Computed values

Crystal; Space group; Method; Result
VFe₃B₄; Pmmn, No. 59; r²SCAN; "unit cell volume (Z = 2) 133.0 Å³; volume per atom 8.310 Å³"
ordered Mg₀.₅Zn₀.₅Se; Imma, No. 74; GGA-PBEsol; unit cell volume (32 atoms) 617.4 Å³
Sn₄Sb; I4₁/a, No. 88; r²SCAN; "volume of the unit cell 748.8 Å³; number of formula units Z 4"
CsPuO2(CO3); P63/mmc; r²SCAN; volume of the unit cell (16 atoms) 271.8 Å³
ordered Ba₀.₅Sr₀.₅ZrO₃; P4/mmm, No. 123; GGA-PBEsol; conventional cell volume (10 atoms) 143.7 Å³
Ba₂NiAgN; P4/mmm, No. 123; GGA-PBEsol; "unit cell volume 115.2 Å³; number of atoms in the cell 5"
Ba₂ScInTeSe₄; Cmc2₁, No. 36; r2SCAN+rVV10; "conventional cell volume (Z = 4) 1073 Å³; volume per atom 29.81 Å³"
Ba₂ZrSnO₆; P4/mmm, No. 123; AM05; "volume of the conventional unit cell (Z = 1) 143.9 Å³; volume per atom 14.39 Å³"